Compound, Space group, System, Theory, Remark, Result
Ta3V3Rh2, R32, -, DFT (r2SCAN), -, DOS(E_F) 0.47 per eV per atom
Tl2MgBr8, C2/c, -, r2SCAN+rVV10, -, occupation n_6s per Tl atom 1.2; Tl 6s-band center vs. VBM (occupied states) -5.92 eV; occupation n_6p per Tl atom 1.4; occupation n_4p per Br atom 5.4; Br 4p-band center vs. VBM (occupied states) -1.45 eV
K3Sr2RuO6, C2/m, -, DFT (r2SCAN), -, hole eff. mass (a direction) 3.1 m0
BaCu(CO3)F2, P6_3/m, -, DFT (r2SCAN), -, specific heat c_v at 298 K 0.489 J/g·K
germanium disulfide (GeS2), P4_2/nmc, S antisite on the Ge site, r2SCAN+rVV10 with HSE06 band edges, -, transition level ε(−/2−) measured from the VBM 1.66 eV; transition level ε(−/2−) measured down from the CBM 0.61 eV
V2Mn, Cmcm, -, DFT (r2SCAN), -, Re(ε) at 633 nm 1.6; absorptive part ε_2 of the complex permittivity for 633 nm light 31
tetragonal perovskite strontium chromite, -, "neutral Cr-site vacancy, Cr-rich limit", r2SCAN+U, "Another defect let the crystal relax to a form that is 9 meV per atom lower, so the crystal may be unstable, though in a metal so small a gain may come from the sampling of k-points", formation energy E_f 6.70 eV
amorphous Zn0.32Al0.31In0.28Sn0.09Ox, -, -, r2SCAN+rVV10, a learned potential made the glass, minimum thermal conductivity at 300 K (Cahill-Pohl model) 1.0 W/m-K; high-temperature minimum thermal conductivity (Cahill model) 1.1 W/m-K; longitudinal sound velocity v_l 5.48 km/s; v_T 2.78 km/s
Ni2AgZn9, P4/mmm, -, DFT (r2SCAN), -, perceptual lightness L* 82; a* 4; b* -3; colour coordinate C* (CIELAB) 5
Ni4Pd3Pt2, C2/m, -, DFT (r2SCAN), -, Ni-projected spin moment magnitude from a calculation with spin-orbit coupling 1.04 Bohr magnetons; Pd-projected spin moment magnitude from a calculation with spin-orbit coupling 0.31 Bohr magnetons; Pt-projected spin moment magnitude from a calculation with spin-orbit coupling 0.40 Bohr magnetons; total spin magnetic moment with spin-orbit coupling 5.50 μB per formula unit
Zr4Pt2O, I4/mmm, -, DFT (r2SCAN), -, nearest-neighbour bond length d(Zr–O) 2.16 angstrom; nearest-neighbour bond length d(Zr–Pt) 2.53 angstrom
diiron silicide (Fe2Si), P-3m1, "(0001) biaxial strain, ε = +0.5%", TM, -, theoretical electronic band gap 0.00 eV
CdZn4Te5, I-4, (100) face, DFT (r2SCAN), -, surface energy γ 0.39 J/m^2
Sr6Se5, C2/m, -, r2SCAN with spin–orbit coupling, -, valence-band spin splitting 0.00 meV; linear-in-k valence-band spin-splitting parameter 0.00 eV Å; conduction-band spin splitting 0.00 meV; linear spin-splitting coefficient of the conduction band 0.00 eV Å
InGaO3, Pna2_1, (112) face, DFT (r2SCAN), -, surface energy γ 1.28 J/m^2
amorphous La36Hf34Mg30 oxide, -, -, DFT (r2SCAN), a learned potential made the glass, static relative permittivity 19.9
C3H6N2O, I4_1/a, -, r2SCAN+rVV10, -, E_hull 110 meV atom⁻¹; energy of cohesion 4.48 eV per atom; calculated density 1.55 g/cc
Ti2NbCu, Fm-3m, -, optB86b-vdW, -, enthalpy of formation 0.00 eV per atom
Sc4SnS2, Cmcm, -, DFT (r2SCAN), -, net magnetic moment μ 0.00 μ_B/atom
CaMg2Bi2, P-3m1, "(0001) biaxial strain, ε = +0.75%", DFT (r2SCAN), without LO-TO splitting, highest-frequency Γ mode without LO–TO splitting 239 cm^-1
In3S4, Fd-3m, "+1% uniaxial strain along [001], other dimensions held", DFT (r2SCAN), -, average nearest-neighbour interatomic distance 2.598 angstrom; shortest In–X distance (X in the first shell) 2.567 angstrom; distance from In to its farthest first-shell neighbor 2.688 angstrom
C10H16N2O9S3, P-1, -, r2SCAN+rVV10, -, enthalpy of formation -0.48 eV per atom
MgLaZnIn2, I4mm, -, SevenNet-0 (machine-learned potential), -, Voigt–Reuss–Hill shear modulus 13.84 GPa; isotropic Young's modulus in the Voigt–Reuss–Hill (VRH) scheme 38.05 GPa; elastic constant C11 64.61 GPa; elastic constant C12 38.94 GPa; elastic constant C13 44.80 GPa; elastic constant C33 72.64 GPa
La5NaS8, I-4, -, PET-OMat-S+D3(BJ) (machine-learned potential), -, lowest optical phonon frequency at Γ (imaginary shown as negative) 85.47 cm^-1